DFT results

Calculations on Ir₄V₂Ti₂ScY [C222] (biaxially strained by -4.5% in the (001) plane) with HISS yield a DOS within ~0.2 eV of EF of 0.362 states/eV per atom, a strain-induced change in total energy of 67.11 meV per atom and a mean in-plane normal stress in the tension-positive convention of -13.42 GPa.

Calculations on ZrTi2SSe5 [P3m1] with LDA yield a DOS within ~0.2 eV of EF of 0.259 states/eV per atom.

Calculations on Al₅Ni₃IrRu [P4mm] (biaxially strained by +1% in the (001) plane) with SCAN yield a DOS within ~0.2 eV of EF of 0.394 states/eV per atom.

With BEEF-vdW, we obtain for CrNi4 [I4/m] (on the lattice of MoNi4) a DOS within ~0.2 eV of EF of 1.489 states/eV per atom.

With LDA, we obtain for MoNb₂S₂Se₄ [P3m1] (under uniaxial strain of +2.4% in the [11-20] direction) a DOS within ~0.2 eV of EF of 0.621 states/eV per atom.

Calculations on cubic FeBaO₃ (biaxially strained by +2.4% in the (111) plane) with HISS yield a DOS within ~0.2 eV of EF of 0.092 states/eV per atom, a spin polarization near EF of 100 %, a max. atomic spin moment ms of 3.908 μB, a strain-induced change in total energy of 15.60 meV per atom and a mean in-plane normal stress in the tension-positive convention of 8.135 GPa.

Calculations on Al₂V₃HfC₂ [P3m1] with vdW-DF-cx yield a DOS within ~0.2 eV of EF of 0.510 states/eV per atom.

Calculations on MoTaS₃Se [Cm] with HSE06+D3(BJ) yield a DOS within ~0.2 eV of EF of 0.335 states/eV per atom.

With PBEsol, we obtain for Co₃Ti (0001) [P6₃/mmc] (14.4 Å thin film) (remark: doubtful) a DOS within ~0.2 eV of EF of 1.215 states/eV per atom and a spin polarization near EF of -48.96 %.

With HSE06, we obtain for Au₃Ti₂ [C2/m] a DOS within ~0.2 eV of EF of 0.534 states/eV per atom, a spin polarization near EF of 16.16 % and a max. atomic spin moment ms of 1.303 μB.

With PBEsol, we obtain for PbNb₂Ti [P4₂/mmc] a DOS within ~0.2 eV of EF of 1.580 states/eV per atom and a max. atomic spin moment ms of 0.000 μB.

With rev-vdW-DF2, we obtain for TaTiGe [I4/mmm] a DOS within ~0.2 eV of EF of 0.574 states/eV per atom.